formula & symmetry & method & remark & result \\
\hline
orthorhombic AuLaTe$_2$ & Pnnm & DFT-HSE06 & - & volume of the conventional unit cell 279.9 Å³; number of formula units Z 2 \\
tetragonal CuCrTa$_2$ & P4/mmm & DFT-HSE06 & - & unit-cell volume (Z = 1) 59.48 Å³ \\
rhombohedral Ru$_2$V$_2$Ge & R-3m & DFT-r2SCAN & - & cell volume (hexagonal axes) 198.8 Å³; number of atoms in the cell 15 \\
TiVCr & Cmcm & DFT-r2SCAN & - & cell volume (Z = 4) 171.2 Å³ \\
cubic ZnScCd$_2$ & F-43m & MS2 & - & unit cell volume (16 atoms) 300.1 Å³; volume per atom 18.76 Å³ \\
orthorhombic BiIrSc & Cmcm & r2SCAN+rVV10 & - & unit cell volume (12 atoms) 268.0 Å³; volume per atom 22.33 Å³ \\
tetragonal TaInAg$_2$O$_5$ & P4mm & DFT-PBE & - & volume of the conventional unit cell (9 atoms) 134.9 Å³ \\
MnIrSi & Pnma & DFT-r2SCAN & - & cell volume V 170.6 Å³; number of formula units Z 4; volume per atom 14.22 Å³ \\
monoclinic AlGa$_3$Au$_2$P$_6$ & Cm & PET-OMat-S (machine-learned potential) & - & unit cell volume (24 atoms) 502.8 Å³ \\
Sc3Al2N5 & R-3m & PET-OMat-S (machine-learned potential) & - & volume of the conventional unit cell (hexagonal axes, 30 atoms) 308.9 Å³; volume per atom 10.30 Å³ \\
monoclinic KHBOF$_3$ & P2$_1$ & r2SCAN+rVV10 & - & unit cell volume (Z = 2) 164.8 Å³ \\
orthorhombic AlCoFe$_2$ & Pmmm & DFT-r2SCAN & - & unit cell volume 47.16 Å³; number of atoms in the cell 4; volume per atom 11.79 Å³ \\
Ba3LaBi2 & Immm & DFT-PBEsol & - & unit cell volume 484.4 Å³; number of formula units Z 2 \\
cubic ZnMgSc$_6$O$_2$ & Fm-3m & r2SCAN+D3(BJ) & - & volume of the unit cell 675.8 Å³; number of formula units Z 4 \\
MgZrO3 & Amm2 & rigid-ion Morse (force field) & doubtful: it relaxed to a cell whose proportions differ from the given one's by over 8% & unit-cell volume (Z = 2) 141.5 Å³ \\
SrFe2TiO6 & R3 & rigid-ion Morse (force field) & - & unit cell volume (hexagonal axes, Z = 3) 341.7 Å³ \\
cubic BaPbO3 & Pm-3m & DFT-PBEsol & - & unit cell volume (Z = 1) 79.29 Å³; volume per atom 15.86 Å³ \\
hexagonal Zr$_5$Ge$_3$ & P6$_3$/mcm & HSEsol & - & volume of the unit cell (16 atoms) 307.5 Å³ \\
orthorhombic GaAg$_6$Sb & Pmm2 & DFT-PBEsol & - & unit cell volume 140.3 Å³; number of formula units Z 1 \\
trigonal La$_3$O$_4$ & P-3m1 & DFT-PBEsol & - & volume of the conventional unit cell 250.5 Å³; number of atoms in the cell 14 \\
tetragonal AlGaCu & P4/nmm & DFT-r2SCAN & - & conventional cell volume 94.27 Å³; number of atoms in the cell 6 \\
MnMgO$_3$ ilmenite & - & PBE+U & - & conventional cell volume (hexagonal axes) 301.8 Å³; number of atoms in the cell 30 \\
monoclinic Ba$_2$ZnP$_6$O$_{28}$ & C2/c & DFT-r2SCAN & - & cell volume V (148 atoms) 2634 Å³ \\
monoclinic TiV$_2$HfN$_2$ & Pm & DFT-r2SCAN & doubtful: the cell's symmetry or starting geometry may have kept it from a lower structure & cell volume (6 atoms) 72.84 Å³ \\
monoclinic Ag$_5$Si & C2/m & DFT-r2SCAN & - & cell volume 202.9 Å³; number of formula units Z 2 \\
orthorhombic PdK$_4$ & Cmcm & r2SCAN+rVV10 & - & conventional cell volume (Z = 4) 1115 Å³ \\
AgW19Te6Se32 & R3 & r2SCAN+rVV10 & - & volume of the conventional unit cell (hexagonal axes, 174 atoms) 4113 Å³ \\
Ni3Pd & Fm-3m & SevenNet-0 (machine-learned potential) & - & unit cell volume 193.0 Å³; number of atoms in the cell 16 \\
orthorhombic MnCs$_2$O$_4$ & Pnma & r2SCAN+U & - & unit-cell volume (Z = 4) 591.6 Å³ \\
orthorhombic GaHg$_2$AgS$_4$ & Pmn2$_1$ & r2SCAN+rVV10 & - & cell volume V 373.6 Å³; number of atoms in the cell 16 \\
hexagonal SnC & P6$_3$mc & PET-OMAD-S (machine-learned potential) & - & conventional cell volume 127.5 Å³; number of atoms in the cell 8 \\
orthorhombic InSb & Pmma & r2SCAN+rVV10 & - & cell volume 142.7 Å³; number of formula units Z 2 \\